Simulation summary

hexagonal CaGe<sub>3</sub>Ti (space group P6<sub>3</sub>/mmc, no. 194)
functional: r²SCAN
E<sub>hull</sub>: 94 meV/atom
atomization energy per atom: 4.19 eV per atom
density of states at the Fermi level: 0.45 per eV per atom
γ<sub>bare</sub>: 5.30 mJ/(mol K²)
D<sub>calc</sub>: 5.08 g/cm3

glassy Al-Ta-O (cation ratio Al:Ta = 50:50)
functional: r²SCAN+rVV10
remark: a learned potential made the glass
vibrational entropy at 300 K: 2.08 k_B per atom
vibrational zero-point energy: 80.4 meV/atom

monoclinic C<sub>3</sub>V<sub>2</sub>Zr<sub>2</sub> (space group C2/m, no. 12)
functional: r²SCAN
E<sub>hull</sub>: 4 meV/atom
atomization energy per atom: 7.04 eV per atom
density of states at the Fermi level: 0.40 per eV per atom
γ<sub>bare</sub>: 6.51 mJ/(mol K²)
D<sub>calc</sub>: 6.12 g/cm3

rhombohedral NSY<sub>2</sub> (space group R-3m, no. 166)
functional: r²SCAN
E<sub>hull</sub>: 9 meV/atom
atomization energy per atom: 6.10 eV per atom
density of states at the Fermi level: 0.31 per eV per atom
γ<sub>bare</sub>: 2.92 mJ/(mol K²)
D<sub>calc</sub>: 5.24 g/cm3

orthorhombic Co<sub>2</sub>Mg<sub>3</sub>P<sub>2</sub> (space group Cmcm, no. 63)
functional: r²SCAN
E<sub>hull</sub>: 96 meV/atom
atomization energy per atom: 3.54 eV per atom
density of states at the Fermi level: 0.31 per eV per atom
γ<sub>bare</sub>: 5.18 mJ/(mol K²)
D<sub>calc</sub>: 4.15 g/cm3

monoclinic AuRhTe<sub>4</sub> (space group P2/m, no. 10)
functional: r²SCAN+rVV10
E<sub>hull</sub>: 0.0 meV/atom
atomization energy per atom: 3.57 eV per atom
density of states at the Fermi level: 0.22 per eV per atom
γ<sub>bare</sub>: 3.18 mJ/(mol K²)
D<sub>calc</sub>: 8.52 g/cm3
formation energy with SOC: -0.294 eV per atom

TbB4 (space group P4/mbm)
functional: r²SCAN
E<sub>hull</sub>: 0.0 meV/atom
density of states at the Fermi level: 0.09 per eV per atom
γ<sub>bare</sub>: 1.10 mJ/(mol K²)
D<sub>calc</sub>: 6.60 g/cm3
observed: density = 6.5 g/cm³ (tetragonal)

cubic CuPtY<sub>2</sub> (space group Fm-3m, no. 225)
functional: r²SCAN
wavenumber of the lowest-lying optical phonon at the Brillouin zone centre (negative if imaginary): 64.25 cm-1
coefficient of linear expansion at room temperature averaged over the three principal axes: 12.32 ×10⁻⁶ K⁻¹
average Grüneisen parameter at room temperature: 1.854
isobaric heat capacity C<sub>p</sub> at room temperature: 101.00 J/(mol K)
standard entropy at 298.15 K: 180.80 J/(mol K)

ZrNb2ReS8 (space group P3m1, #156), +1.6% (0001) biaxial strain, out-of-plane dimension fixed
functional: PBEsol+DMFT
remark: doubtful: the k-mesh, or the interpolation on it, may be too coarse
Sommerfeld constant: 23.78 mJ/(mol K²)

Lu2MnSe4 (space group Fd-3m)
functional: r²SCAN+rVV10
C<sub>V</sub> at 50 K: 67.2 J/(mol K)
C<sub>V</sub> at 100 K: 127.4 J/(mol K)
C<sub>V</sub> at 200 K: 160.3 J/(mol K)
C<sub>V</sub> at 298 K: 168.0 J/(mol K)
C<sub>V</sub> at 600 K: 172.9 J/(mol K)
C<sub>V</sub> at 1000 K: 174.3 J/(mol K)

orthorhombic AgAuTi<sub>2</sub> (space group Pmma, no. 51)
functional: r²SCAN
E<sub>hull</sub>: 48 meV/atom
atomization energy per atom: 4.18 eV per atom
density of states at the Fermi level: 0.52 per eV per atom
γ<sub>bare</sub>: 4.88 mJ/(mol K²)
D<sub>calc</sub>: 9.90 g/cm3
formation energy with SOC: -0.283 eV per atom

orthorhombic MoTaW<sub>2</sub> (space group Imm2, no. 44)
functional: r²SCAN
E<sub>hull</sub>: 26 meV/atom
atomization energy per atom: 7.48 eV per atom
density of states at the Fermi level: 0.37 per eV per atom
γ<sub>bare</sub>: 3.44 mJ/(mol K²)
D<sub>calc</sub>: 16.45 g/cm3
formation energy with SOC: -0.096 eV per atom

tetragonal Mg<sub>4</sub>SSe<sub>2</sub>Te (space group P-4m2, no. 115)
functional: r²SCAN+rVV10
vibrational entropy S<sub>vib</sub> at T = 50 K: 32.8 J/(mol K)
vibrational entropy S<sub>vib</sub> at T = 100 K: 88.8 J/(mol K)
vibrational entropy S<sub>vib</sub> at T = 200 K: 184.8 J/(mol K)
vibrational entropy S<sub>vib</sub> at T = 298 K: 254.4 J/(mol K)
vibrational entropy S<sub>vib</sub> at T = 600 K: 387.2 J/(mol K)
vibrational entropy S<sub>vib</sub> at T = 1000 K: 488.0 J/(mol K)

tetragonal Au<sub>2</sub>Pd<sub>2</sub>V (space group I4/mmm, no. 139)
functional: r²SCAN
atomization energy per atom: 4.13 eV per atom
density of states at the Fermi level: 0.71 per eV per atom
γ<sub>bare</sub>: 8.40 mJ/(mol K²)
D<sub>calc</sub>: 13.83 g/cm3
formation energy with SOC: -0.184 eV per atom

hexagonal Mo<sub>2</sub>N (space group P6<sub>3</sub>/mmc, no. 194)
functional: PBEsol+DMFT
Sommerfeld constant: 7.092 mJ/(mol K²)

Y2CoIr2Rh (space group C2/m)
functional: PBEsol+DMFT
Sommerfeld constant: 12.612 mJ/(mol K²)